Calculated properties

r²SCAN predicts that Ti<sub>5</sub>Si<sub>2</sub>Sb<sub>2</sub> [Cmce] has a bulk resistivity times mean free path along the axis where the product is largest of 38.0 ×10⁻¹⁶ Ω m².
r²SCAN predicts that the La-Co-Rh-Ga compound LaCoRhGa<sub>2</sub> [P2<sub>1</sub>/m] has a bulk resistivity times mean free path along the axis where the product is largest of 36.6 ×10⁻¹⁶ Ω m².
r²SCAN gives the Ta-Nb-Sn compound Ta<sub>4</sub>Nb<sub>3</sub>Sn [P4/mmm] a bulk resistivity times mean free path along the axis where the product is largest of 10.3 ×10⁻¹⁶ Ω m².
r²SCAN predicts that the Nb-W-Mo compound Nb<sub>3</sub>W<sub>2</sub>Mo<sub>2</sub> [R-3m] has a bulk resistivity times mean free path along the axis where the product is largest of 8.92 ×10⁻¹⁶ Ω m².
r²SCAN predicts that the Hf-Mo-Zn compound Hf<sub>5</sub>MoZn<sub>4</sub> [P4/mmm] has a bulk resistivity times mean free path along the axis where the product is largest of 62.6 ×10⁻¹⁶ Ω m².
r²SCAN gives Mg3Au2 [P-3m1] a bulk resistivity times mean free path along the axis where the product is largest of 12.3 ×10⁻¹⁶ Ω m².
r²SCAN gives La<sub>4</sub>GaC (lanthanum gallium carbide) [Cmc2<sub>1</sub>] a bulk resistivity times mean free path along the axis where the product is largest of 42.7 ×10⁻¹⁶ Ω m² and a current spin polarization of 8 %.
r²SCAN gives the Mg-Ni-Al compound MgNiAl<sub>3</sub> [Pnma] a bulk resistivity times mean free path along the axis where the product is largest of 28.7 ×10⁻¹⁶ Ω m².
r²SCAN gives the Y-Co-Pt compound Y<sub>6</sub>CoPt<sub>2</sub> [P2<sub>1</sub>/c] a bulk resistivity times mean free path along the axis where the product is largest of 34.1 ×10⁻¹⁶ Ω m².
r²SCAN predicts that V<sub>3</sub>Sb<sub>4</sub> (vanadium antimonide) [C2/m] has a bulk resistivity times mean free path along the axis where the product is largest of 148 ×10⁻¹⁶ Ω m².
r²SCAN predicts that La6Ni4RuAl3Sn [P-6m2] has a bulk resistivity times mean free path along the axis where the product is largest of 41.1 ×10⁻¹⁶ Ω m².
r²SCAN predicts that CoNiAs4 [P2/m] has a bulk resistivity times mean free path along the axis where the product is largest of 43.3 ×10⁻¹⁶ Ω m².
r²SCAN gives TiCrSi<sub>4</sub> (titanium chromium silicide) [P2] a bulk resistivity times mean free path along the axis where the product is largest of 78.5 ×10⁻¹⁶ Ω m².
r²SCAN gives the La-Nb-Ru compound LaNbRu<sub>2</sub> [P4/mmm] a bulk resistivity times mean free path along the axis where the product is largest of 11.0 ×10⁻¹⁶ Ω m².
r²SCAN predicts that Pd<sub>2</sub>InSi (palladium indium silicide) [P2<sub>1</sub>/c] has a bulk resistivity times mean free path along the axis where the product is largest of 31.3 ×10⁻¹⁶ Ω m².
r2SCAN+U predicts that Tl2AgNpBr8 [P2/m] has a bulk resistivity times mean free path along the axis where the product is largest of 128 ×10⁻¹⁶ Ω m² and a current spin polarization of -8 %.
r²SCAN predicts that Nb<sub>2</sub>FeSi<sub>3</sub> (niobium iron silicide) [P6<sub>3</sub>/mmc] has a bulk resistivity times mean free path along the axis where the product is largest of 30.0 ×10⁻¹⁶ Ω m².
r²SCAN predicts that orthorhombic VWPt₂ [Cmmm] has a bulk resistivity times mean free path along the axis where the product is largest of 14.8 ×10⁻¹⁶ Ω m².
r²SCAN gives Ni3PtSi4 [Pm] a bulk resistivity times mean free path along the axis where the product is largest of 20.8 ×10⁻¹⁶ Ω m².
r²SCAN gives MgNbGe (magnesium niobium germanide) [P4/nmm] a bulk resistivity times mean free path along the axis where the product is largest of 71.1 ×10⁻¹⁶ Ω m².
r²SCAN gives the Ca-Mg-Sn compound Ca<sub>3</sub>MgSn<sub>12</sub> [P4/mmm] a bulk resistivity times mean free path along the axis where the product is largest of 21.2 ×10⁻¹⁶ Ω m².
r²SCAN predicts that the Au-In compound Au<sub>5</sub>In<sub>2</sub> [C2/c] has a bulk resistivity times mean free path along the axis where the product is largest of 13.5 ×10⁻¹⁶ Ω m².
r²SCAN gives Zr<sub>4</sub>Ge<sub>2</sub>CN [P-3m1] a bulk resistivity times mean free path along the axis where the product is largest of 22.0 ×10⁻¹⁶ Ω m².
r²SCAN gives Sc5Ir2 [C2/c] a bulk resistivity times mean free path along the axis where the product is largest of 61.7 ×10⁻¹⁶ Ω m².
r²SCAN gives La<sub>3</sub>YRu<sub>8</sub>P<sub>8</sub> (lanthanum yttrium ruthenium phosphide) [P4/mmm] a bulk resistivity times mean free path along the axis where the product is largest of 18.4 ×10⁻¹⁶ Ω m².
r²SCAN predicts that Ca3Al2Ge3 [Pnma] has a bulk resistivity times mean free path along the axis where the product is largest of 819 ×10⁻¹⁶ Ω m².
r²SCAN predicts that YCu2Al2 [I4/mmm] has a bulk resistivity times mean free path along the axis where the product is largest of 12.6 ×10⁻¹⁶ Ω m².
r²SCAN predicts that the Pa-Sc-Tc compound PaSc<sub>3</sub>Tc<sub>3</sub> [R3m] has a bulk resistivity times mean free path along the axis where the product is largest of 15.7 ×10⁻¹⁶ Ω m².
r²SCAN gives the Rh-Pd-Au compound RhPd<sub>6</sub>Au [P4/mmm] a bulk resistivity times mean free path along the axis where the product is largest of 13.5 ×10⁻¹⁶ Ω m² and a current spin polarization of 11 %.
r²SCAN predicts that the Fe-Ga-Al compound Fe<sub>15</sub>GaAl<sub>4</sub> [P4/mmm] has a bulk resistivity times mean free path along the axis where the product is largest of 22.0 ×10⁻¹⁶ Ω m² and a current spin polarization of 24 %.
r²SCAN predicts that La3Ir2Pd2Ge4 [Immm] has a bulk resistivity times mean free path along the axis where the product is largest of 34.0 ×10⁻¹⁶ Ω m².
r2SCAN+rVV10 predicts that BaAg<sub>2</sub>AsSe<sub>4</sub> [I222] has a bulk resistivity times mean free path along the axis where the product is largest of 49.9 ×10⁻¹⁶ Ω m².